## PbH2CdO2Cl2 (space group P3m1)
HSE06 results
lowest optical phonon at the zone centre (negative if imaginary): 31.15 cm⁻¹